Ca5Pd2In (I4/mcm, #140) | DFT (r2SCAN) | E above hull: 0.0 meV atom⁻¹ | energy of cohesion: 3.22 eV/atom | total DOS at the Fermi energy: 0.28 per eV per atom | γ_bare: 5.28 mJ/(mol K²) | ρ: 3.88 g cm⁻³
Ca2Rh3IrP4 (P-4m2) | DFT (r2SCAN) | E above hull: 88 meV atom⁻¹ | energy of cohesion: 5.11 eV/atom | total DOS at the Fermi energy: 0.33 per eV per atom | γ_bare: 7.9 mJ/(mol K²) | ρ: 7.31 g cm⁻³ | ΔE_f with SOC: -0.989 eV/atom
AuNb2S4 (P3m1) | r2SCAN+rVV10 | E above hull: 90 meV atom⁻¹ | energy of cohesion: 5.22 eV/atom | total DOS at the Fermi energy: 0.38 per eV per atom | γ_bare: 6.30 mJ/(mol K²) | ρ: 6.48 g cm⁻³ | ΔE_f with SOC: -0.976 eV/atom
RuS (P4/nmm) | r2SCAN+rVV10 | E above hull: 147 meV atom⁻¹ | energy of cohesion: 5.29 eV/atom | total DOS at the Fermi energy: 0.29 per eV per atom | γ_bare: 1.36 mJ/(mol K²) | ρ: 6.17 g cm⁻³
La5Ga2Bi (I4/mcm, #140) | DFT (r2SCAN) | E above hull: 3 meV atom⁻¹ | energy of cohesion: 4.16 eV/atom | total DOS at the Fermi energy: 0.71 per eV per atom | γ_bare: 13.36 mJ/(mol K²) | ρ: 6.80 g cm⁻³ | ΔE_f with SOC: -0.700 eV/atom
Au2GaGe (R3m, #160) | DFT (r2SCAN) | E above hull: 147 meV atom⁻¹ | energy of cohesion: 3.36 eV/atom | total DOS at the Fermi energy: 0.38 per eV per atom | γ_bare: 3.60 mJ/(mol K²) | ρ: 11.55 g cm⁻³ | ΔE_f with SOC: 0.025 eV/atom
Mg3Rh2Si (Fd-3m, #227) | DFT (r2SCAN) | E above hull: 0.0 meV atom⁻¹ | energy of cohesion: 4.06 eV/atom | total DOS at the Fermi energy: 0.48 per eV per atom | γ_bare: 6.84 mJ/(mol K²) | ρ: 5.28 g cm⁻³
Sc2MgInC (P4/mmm) | DFT (r2SCAN) | E above hull: 59 meV atom⁻¹ | energy of cohesion: 4.47 eV/atom | total DOS at the Fermi energy: 0.50 per eV per atom | γ_bare: 5.85 mJ/(mol K²) | ρ: 4.37 g cm⁻³